Co5Ir in #12 by r²SCAN => number of electrons in occupied 3d states per Co atom 7.7, Co 3d-band center vs. E_F (occupied states) -2.97 eV, number of electrons in occupied 5d states per Ir atom 8.1, Ir 5d-band center vs. E_F (occupied states) -3.63 eV
ScRu2In in #225 by r²SCAN => number of electrons in occupied 5p states per In atom 2.1, In 5p-band center vs. E_F (occupied states) -2.88 eV
SrInGa in Imm2 by r²SCAN => number of electrons in occupied 4p states per Ga atom 2.5, Ga 4p-band center vs. E_F (occupied states) -2.70 eV
Na2LiMnF6 in #14 by r²SCAN+U => number of electrons in occupied 3d states per Mn atom 4.8, Mn 3d-band center vs. VBM (occupied states) -3.91 eV, number of electrons in occupied 2p states per F atom 5.7, F 2p-band center vs. VBM (occupied states) -3.77 eV
Ca2Ag2Al in #71 by r²SCAN => number of electrons in occupied 4d states per Ag atom 9.8, Ag 4d-band center vs. E_F (occupied states) -5.26 eV, number of electrons in occupied 3p states per Al atom 3.3, Al 3p-band center vs. E_F (occupied states) -1.77 eV
PdIn2Ga3 in #194 by r²SCAN => number of electrons in occupied 4d states per Pd atom 9.3, Pd 4d-band center vs. E_F (occupied states) -3.35 eV, number of electrons in occupied 5s states per In atom 1.3, In 5s-band center vs. E_F (occupied states) -4.09 eV, number of electrons in occupied 5p states per In atom 1.6, In 5p-band center vs. E_F (occupied states) -4.32 eV
Mg3Pd7As4 in #12 by r²SCAN => number of electrons in occupied 4d states per Pd atom 9.3, Pd 4d-band center vs. E_F (occupied states) -3.37 eV, number of electrons in occupied 4s states per As atom 1.7, As 4s-band center vs. E_F (occupied states) -11.56 eV, number of electrons in occupied 4p states per As atom 3.7, As 4p-band center vs. E_F (occupied states) -4.10 eV
C8H24Ge4MnN2S10 in I-4 by r²SCAN+rVV10 => number of electrons in occupied 4s states per Ge atom 1.2, Ge 4s-band center vs. VBM (occupied states) -10.53 eV, number of electrons in occupied 4p states per Ge atom 1.5, Ge 4p-band center vs. VBM (occupied states) -4.18 eV, number of electrons in occupied 2p states per C atom 3.1, C 2p-band center vs. VBM (occupied states) -6.36 eV
La2Pd2Ag in #127 by r²SCAN => number of electrons in occupied 4d states per Ag atom 9.8, Ag 4d-band center vs. E_F (occupied states) -4.71 eV
Sc6Zn2Al in #71 by r²SCAN => number of electrons in occupied 3d states per Sc atom 1.9, Sc 3d-band center vs. E_F (occupied states) -1.11 eV, number of electrons in occupied 3d states per Zn atom 9.9, Zn 3d-band center vs. E_F (occupied states) -7.31 eV, number of electrons in occupied 3p states per Al atom 3.0, Al 3p-band center vs. E_F (occupied states) -1.92 eV
Ca2Ir3O8 in #166 by r²SCAN => number of electrons in occupied 5d states per Ir atom 6.8, Ir 5d-band center vs. E_F (occupied states) -3.24 eV, number of electrons in occupied 2p states per O atom 5.0, O 2p-band center vs. E_F (occupied states) -4.57 eV
CaMg4V3O12 in #9 by r²SCAN+U => number of electrons in occupied 3d states per V atom 2.9, V 3d-band center vs. VBM (occupied states) -5.10 eV, number of electrons in occupied 2p states per O atom 5.1, O 2p-band center vs. VBM (occupied states) -4.25 eV
C34H26F2N10O4Pd in #2 by r²SCAN+rVV10 => number of electrons in occupied 4d states per Pd atom 8.7, Pd 4d-band center vs. VBM (occupied states) -2.22 eV, number of electrons in occupied 2p states per C atom 2.7, C 2p-band center vs. VBM (occupied states) -5.54 eV, number of electrons in occupied 2p states per O atom 4.4, O 2p-band center vs. VBM (occupied states) -4.11 eV
C7H6Cl2N2S in #2 by r²SCAN+rVV10 => number of electrons in occupied 2p states per C atom 2.6, C 2p-band center vs. VBM (occupied states) -5.39 eV, number of electrons in occupied 1s states per H atom 0.6, H 1s-band center vs. VBM (occupied states) -6.98 eV, number of electrons in occupied 2p states per N atom 3.9, N 2p-band center vs. VBM (occupied states) -5.92 eV
Mo2Fe3B2 in #65 by r²SCAN => number of electrons in occupied 4d states per Mo atom 5.3, Mo 4d-band center vs. E_F (occupied states) -3.48 eV, number of electrons in occupied 3d states per Fe atom 6.7, Fe 3d-band center vs. E_F (occupied states) -2.69 eV, number of electrons in occupied 2p states per B atom 2.5, B 2p-band center vs. E_F (occupied states) -5.37 eV
Ti2PdPt2 in P4/mbm by r²SCAN => number of electrons in occupied 3d states per Ti atom 2.8, Ti 3d-band center vs. E_F (occupied states) -2.63 eV, number of electrons in occupied 4d states per Pd atom 9.3, Pd 4d-band center vs. E_F (occupied states) -2.72 eV, number of electrons in occupied 5d states per Pt atom 8.9, Pt 5d-band center vs. E_F (occupied states) -4.42 eV